First-principles data

formula, functional, Heyd–Scuseria–Ernzerhof (HSE06) bulk modulus B [GPa], shear modulus (HSE06) [GPa], E (HSE06) [GPa], mean sound velocity vm [km/s], smallest directional shear modulus [GPa], lab value
wurtzite CdTe, HSE06+D3, 46, 13, 37, 1.69, 11.2, "CdTe (F-43m): shear modulus = 13.9 GPa (polycrystal); CdTe (cubic ZnS type, F-43m): bulk modulus = 42 GPa (mean cation polyhedral modulus, equals crystal's by symmetry); CdTe (zincblende, F-43m): Young's modulus = 37 GPa"